Simulation summary

Within r2SCAN, non-crystalline Ta₅₆Au₃₅Ti₉ (at.%) (remark: a learned potential made the glass; some cells are partly ordered) is found to have a density of states N(EF) of 0.74 per eV per atom and a band-structure Sommerfeld coefficient γ_band of 2.0 ×10⁻⁴ k_B/K per atom.